Computed values

## C$_{12}$H$_{20}$N$_{10}$O$_6$Zn (P-1)
r2SCAN+rVV10 shifted to the HSE06 gap results
long-wavelength limit of the optical refractive index n$_∞$: 1.72
ε$_∞$: 2.94
refractive index at 589 nm: 1.75
optical birefringence (λ → ∞): 0.396
birefringence at a wavelength of 589 nm: 0.449
constringence: 24